- Ti<sub>2</sub>V<sub>2</sub>C<sub>3</sub>N in R-3m: HSE unit cell volume (hexagonal axes) 219.1 Å³, number of formula units Z 3
- Ag<sub>6</sub>BiSbSe<sub>6</sub> in R3: PET-OMAD-S+D3(BJ) (machine-learned potential) conventional cell volume (hexagonal axes, Z = 3) 906.9 Å³, volume per atom 21.59 Å³